DFT results

At the DFT-r2SCAN level, Rb2Tl4O7 (P-31m, No. 162) shows a cell volume V (13 atoms) of 224.0 Å³.

At the DFT (LDA) level, La2ScAlO6 (P4/mmm) shows a unit-cell volume of 116.4 Å³ and a number of formula units Z of 1.

According to r2SCAN+rVV10, perovskite LiNiH3 has a cell volume of 33.07 Å³ and a number of formula units Z of 1.

According to DFT-r2SCAN, Sr2Pd4GeAs3 (P-4m2) has a volume of the unit cell (Z = 1) of 198.7 Å³.

According to SevenNet-l3i5 (machine-learned potential), BaSrCrTaO6 (F-43m, No. 216) (remark: not the ground state) has a cell volume of 526.6 Å³ and a number of atoms in the cell of 40.

At the DFT-PBEsol level, Pt2Si (P-62m) shows a cell volume of 129.3 Å³, a number of atoms in the cell of 9 and a volume per atom of 14.37 Å³.

At the WC level, TaNb2Ge6 (C222, No. 21) shows a volume of the unit cell (Z = 2) of 286.9 Å³.

At the DFT-PBEsol level, Cu3Ge (Pm-3m, No. 221) shows a unit cell volume of 48.97 Å³ and a number of atoms in the cell of 4.

At the DFT-PBEsol level, Ca2N2S (C2/c, No. 15) shows a unit-cell volume (Z = 4) of 336.6 Å³.

According to DFT-PBEsol, Bi2Al4O9 (Pbam, No. 55) has a volume of the conventional unit cell of 357.9 Å³ and a number of formula units Z of 2.

At the DFT-HSE06 level, β-Ga2O3 shows a unit cell volume of 210.6 Å³ and a number of formula units Z of 4.

At the DFT-r2SCAN level, LaAuO2 (P6_3/mmc, No. 194) shows a cell volume V (8 atoms) of 155.1 Å³.

According to PET-OMat-S (machine-learned potential), In3Al2As2Sb3 (Imm2) has a unit cell volume of 621.9 Å³ and a number of formula units Z of 2.

At the DFT-PBE level, Zr3AlC2 MAX phase (P6_3/mmc, No. 194) shows a unit-cell volume (12 atoms) of 192.4 Å³.

At the DFT-r2SCAN level, YZr2Ir3 (P4/mmm, No. 123) shows a volume of the conventional unit cell of 112.1 Å³, a number of formula units Z of 1 and a volume per atom of 18.69 Å³.

At the DFT-r2SCAN level, Ge9Si (I-4m2) shows a conventional cell volume (20 atoms) of 451.7 Å³.

According to DFT-PBEsol, LaCu2Ga (P6_3/mmc, No. 194) has a unit cell volume of 151.1 Å³ and a number of atoms in the cell of 8.

At the MACE-MPA-0 (machine-learned potential) level, BaTiNi2Sb2 (R3m, No. 160) shows a cell volume (hexagonal axes) of 414.8 Å³ and a number of atoms in the cell of 18.

At the DFT-r2SCAN level, AgZnAlSe3 (P1) shows a cell volume V (6 atoms) of 144.1 Å³.

At the r2SCAN+rVV10 level, CsTiBr4 (Cmcm) shows a unit-cell volume (24 atoms) of 819.8 Å³ and a volume per atom of 34.16 Å³.

According to DFT-r2SCAN, Ba3Ga2O6 (I4/mmm) has a unit cell volume of 339.7 Å³, a number of atoms in the cell of 22 and a volume per atom of 15.44 Å³.

At the DFT-r2SCAN level, NbW (Cmmm) shows a volume of the conventional unit cell (4 atoms) of 66.92 Å³.

According to DFT-PBE, Zr2CN (P4/mmm, No. 123) has a volume of the unit cell of 50.38 Å³ and a number of atoms in the cell of 4.

At the DFT-PBEsol level, Ni2SnSb (P-6m2) shows a volume of the unit cell of 66.89 Å³ and a number of atoms in the cell of 4.

According to DFT-PBEsol, SrPb (Cmcm, No. 63) has a conventional cell volume of 283.3 Å³ and a number of formula units Z of 4.

At the DFT-r2SCAN level, Fe3RhO (Pm-3m, No. 221) shows a volume of the conventional unit cell (Z = 1) of 58.40 Å³.

According to r2SCAN+rVV10, RuSb4 (P2_1/c, No. 14) has a conventional cell volume (Z = 2) of 250.3 Å³.

At the LAK level, cubic PbZrO3 (Pm-3m) shows a cell volume V of 73.72 Å³ and a number of atoms in the cell of 5.

At the DFT-r2SCAN level, MnRuIr6 (P-6m2) shows a unit cell volume (Z = 1) of 112.0 Å³.

According to DFT-r2SCAN, Li3CuB2 (P3m1, No. 156) has a volume of the conventional unit cell (6 atoms) of 74.16 Å³ and a volume per atom of 12.36 Å³.

According to DFT-r2SCAN, Nb2Mo5W5 (P2/c, No. 13) has a unit-cell volume (24 atoms) of 386.2 Å³.

At the DFT-r2SCAN level, Y10Al4Ge11 (C2/m, No. 12) shows a cell volume (50 atoms) of 1070 Å³.